Crystal  Symmetry  Theory  Unit cell volume (20 atoms) [Å³]
ZrCo2Si2  Fmmm  GGA-PBEsol  263.0